Computed values

GaSiSe [R-3m, #166], 300 K
functional: r2SCAN+rVV10
median v_g (heat carriers, highest-κ direction): 2.1 km/s
median lifetime of the phonons responsible for heat conduction along the easiest heat-flow direction: 69 ps